Simulation summary

With r2SCAN+rVV10, we obtain for Na2In2GeS6 in I-42d a unit cell volume of 1145 Å³ and a number of formula units Z of 4. Calculations on Mo3C2 in P63/mmc with r²SCAN yield a volume of the unit cell (10 atoms) of 121.9 Å³. With r²SCAN, we obtain for tetragonal TbPdAl₅ in P4/mmm a unit-cell volume (7 atoms) of 126.7 Å³. With PBEsol, we obtain for hexagonal In₂SbAs in P6̄m2 a unit cell volume of 303.7 Å³, a number of formula units Z of 3 and a volume per atom of 25.31 Å³. Calculations on monoclinic BaLaFeAsO₆ in Cm with PBEsol yield a conventional cell volume (Z = 2) of 244.5 Å³ and a volume per atom of 12.23 Å³. Calculations on monoclinic Rb₂MgThSe₄ in P2/m with r2SCAN+D3(BJ)+SOC yield a unit cell volume of 241.4 Å³ and a number of atoms in the cell of 8. With PBEsol, we obtain for Ni3Sb in P63/mmc a conventional cell volume of 99.46 Å³, a number of formula units Z of 2 and a volume per atom of 12.43 Å³. With PBE, we obtain for monoclinic Na₅Hf₂F₁₃ in C2/m a unit-cell volume of 558.0 Å³ and a number of atoms in the cell of 40.